Simulation summary

When SrHgO2 (R-3m, No. 166) is calculated with SevenNet-l3i5 (machine-learned potential), the unit cell volume (hexagonal axes, 12 atoms) is 253.5 Å³.

When CdTiO3 (R3c) is calculated with MACE-MPA-0 (machine-learned potential), the unit cell volume (hexagonal axes, Z = 6) is 352.6 Å³.

We ran PET-OMat-S (machine-learned potential) on Hg4SSe3 (P3m1, No. 156) and found that its unit cell volume (8 atoms) is 238.9 Å³.

When antiperovskite Sr3SnO is calculated with SevenNet-0 (machine-learned potential), the unit cell volume (5 atoms) is 138.6 Å³.

We ran DFT (r2SCAN) on Cd2SnS2Te (P-3m1, No. 164) and found that its unit cell volume is 145.7 Å³, its number of formula units Z is 1 and its volume per atom is 24.28 Å³.

We ran PET-OMat-S (machine-learned potential) on Li3NbS2Se2 (Cmm2) and found that its unit cell volume is 474.0 Å³, its number of atoms in the cell is 16 and its volume per atom is 29.63 Å³.

We ran GFN1-xTB (tight binding) on tungsten sulfide selenide (WSeS) (C2/m, No. 12) and found that its unit cell volume is 429.8 Å³ and its number of atoms in the cell is 24.

When SrCa3Zn2N4 (Amm2, No. 38) is calculated with DFT (PBEsol), the unit cell volume is 330.2 Å³, the number of atoms in the cell is 20 and the volume per atom is 16.51 Å³.

When TiTaO4 (Cmmm, No. 65) is calculated with MACE-MPA-0 (machine-learned potential), the unit cell volume is 137.1 Å³ and the number of formula units Z is 2.

When thulium nickel borocarbide (TmNi2B2C) (I4/mmm, No. 139) is calculated with PBE0, the unit cell volume is 125.0 Å³ and the number of formula units Z is 2.

When Sr3AuZn (Pmmn, No. 59) is calculated with DFT (r2SCAN), the unit cell volume (10 atoms) is 362.4 Å³.

When Na2Cd3Te4 (P-43m, No. 215) is calculated with PBE+D3(BJ), the unit cell volume (9 atoms) is 299.4 Å³.

When Li2AuSn (F-43m, No. 216) is calculated with PET-OMat-S (machine-learned potential), the unit cell volume (Z = 4) is 279.1 Å³.

When NaLaSn2O6 (I-42m, No. 121) is calculated with DFT (PBEsol), the unit cell volume (20 atoms) is 257.4 Å³ and the volume per atom is 12.87 Å³.

We ran DFT (PBEsol) on W4Pt5Cu (P4/mmm, No. 123) and found that its unit cell volume (Z = 1) is 147.3 Å³.

When TlTaTe3 (P6_3/mmc, No. 194) is calculated with DFT (r2SCAN), the unit cell volume (Z = 2) is 330.1 Å³.